Computed values

Compound  Space group  System  Theory  Remark  Result
Ba13Sn8Si6As22  I-42m  -  r²SCAN+rVV10  -  Ba 5p electron count per atom (filled states) 6.0; occupied Ba 5p band center relative to the valence band maximum -13.60 eV; Sn 5s electron count per atom (filled states) 1.7; occupied Sn 5s band center relative to the valence band maximum -6.37 eV; Sn 5p electron count per atom (filled states) 2.4; Si 3p electron count per atom (filled states) 2.5
Y6Ir5Au  Cmmm, orthorhombic  -  DFT-r2SCAN  -  density of states at the Fermi level 0.44 per eV per atom
La4Ru2Sn  Cc, monoclinic  -  DFT-r2SCAN  -  enthalpy of formation -0.45 eV atom⁻¹
L21 Ru2VGe  -  -  DFT-r2SCAN  -  computed Eg 0.00 eV
In2AlNAs2  P3m1, trigonal  -  HSEsol  -  c33 170.5 GPa; c44 29.31 GPa; Poisson's ratio νH in the Hill approximation 0.325; Vickers hardness (empirical model) 4.958 GPa; polycrystalline longitudinal sound velocity 4.810 km s⁻¹; isotropic aggregate VS 2.447 km s⁻¹
Bi2GeO5  Cmc2_1, orthorhombic  -  DFT-r2SCAN  -  dominant Raman mode frequency 97 cm-1; Raman peak area percent (strongest line) 23; scattering efficiency of the most intense Raman band 290 ×10⁻⁹ per cm per sr; summed Raman efficiency ΣS_i (all peaks) 1200 ×10⁻⁹ per cm per sr; isotropic average of the electronic dielectric tensor 4.83
Ruddlesden-Popper SrLa2Al2O7  -  nitrogen atom occupying an oxygen lattice site, site 4e at 0 0 0.3  r²SCAN with HSE06 band edges  further charges may be stable  unpaired electron number in the q = +3 state 2; unpaired electron number in the q = 0 state 1; unpaired electron number in the q = -1 state 0.00
ScCuOSe  P4/nmm, tetragonal  -  SCAN+rVV10  -  computed direct band gap 1.761 eV